L12 PtAu3 (No. 221) by PBEsol => density 19.81 g/cm³, mean nearest-neighbour distance 2.856 Å, length of lattice vector a 4.039 Å, average distance from Pt to its 12 nearest neighbors 2.856 Å, average distance from Au to its 12 nearest neighbors 2.856 Å
Sr2VMoO6 (No. 87) by r²SCAN+U => largest altermagnetic band splitting 0.24 eV, mean altermagnetic band splitting 0.064 eV, energy of the lowest non-altermagnetic order relative to the lowest altermagnetic order 25.1 meV per magnetic atom